First-principles data

* tetragonal Co4Fe5 (I4/mmm, no. 139): r²SCAN+DMFT at 600 K with a fixed double counting resistivity's change with a tenth of the assumed scattering rate 9 %, paramagnet's power factor at 600 K by DMFT 0.1 μW/(cm K²), paramagnet's electronic thermal conductivity at 600 K by DMFT 20.9 W/(m K)
* hexagonal Ni13Fe3 (P-6m2, no. 187): r²SCAN+DMFT at 600 K with a fixed double counting resistivity's change with a tenth of the assumed scattering rate 16 %, paramagnet's electronic thermal conductivity at 600 K by DMFT 19.9 W/(m K)